Computed values

Pb₂PoTe in R3̄m, rhombohedral; r²SCAN+rVV10; calculated band gap: 0.78 eV
GaScZnO₄ in R3m, rhombohedral, gap: G0W0; the Bethe-Salpeter equation (on r²SCAN's bands); binding energy of the lowest singlet exciton by the Bethe-Salpeter equation: 0.343 eV; height of the first bright exciton above the lowest singlet: 0.000 meV; separation of the lowest singlet from the first that isn't dark: 0.000 meV
Ta₃Sr₂RbO₁₀ in P4/mmm, tetragonal; DFT-r2SCAN; density: 6.78 g/cm³; cohesive energy: 6.72 eV/atom
KO₃Br in R3m, rhombohedral, +1.2% biaxial strain in the (0001) plane; WC; calculated band gap: 3.69 eV